First-principles data

Formula, Symmetry, Method, Result
Ga4AlP2As3, "R3m, No. 160", GFN1-xTB (tight binding), unit-cell volume (hexagonal axes) 688.5 Å³; number of formula units Z 3; volume per atom 22.95 Å³
CdN6, C2, SOGGA, unit-cell volume 402.6 Å³; number of atoms in the cell 28; volume per atom 14.38 Å³
Rb4ScCr2F12, Cm, r2SCAN+U, unit-cell volume 590.5 Å³; number of atoms in the cell 38
MgIn2Te4 (magnesium indium telluride), "I-4, No. 82", HSEsol, unit-cell volume 483.8 Å³; number of formula units Z 2; volume per atom 34.56 Å³
Ag2W2O7 (silver tungsten oxide), "Fd-3m, No. 227", hybrid DFT (HSE06), unit-cell volume 1097 Å³; number of formula units Z 8
intermetallic LaAu4, "I4/mmm, No. 139", vdW-DF-cx, unit-cell volume 212.9 Å³; number of formula units Z 2; volume per atom 21.29 Å³
Pt2Zr2O (platinum zirconium oxide), "P4/mmm, No. 123", DFT-PBEsol, unit-cell volume 77.91 Å³; number of atoms in the cell 5; volume per atom 15.58 Å³
InGaThBr6 (indium gallium thorium bromide), "P-31c, No. 163", r2SCAN+rVV10, unit-cell volume (Z = 2) 673.4 Å³